Computed values

According to r²SCAN+D3(BJ), Ge3S3SeTe2 (space group P31m) (in the unit cell of Hf3S3SeTe2) has a min. optical phonon freq. at Γ (imag. as negative) of 18.65 cm⁻¹.
At the DFT-r2SCAN level, CuAu (space group Pmma) shows a min. optical phonon freq. at Γ (imag. as negative) of 49.27 cm⁻¹.